First-principles data

Crystal, Symmetry, Method, Reflectance (450 nm) [%], Reflectance (550 nm) [%], Reflectance (633 nm) [%], Reflectance (650 nm) [%]
HfP, R3m, DFT-r2SCAN, 41, 50, 52, 52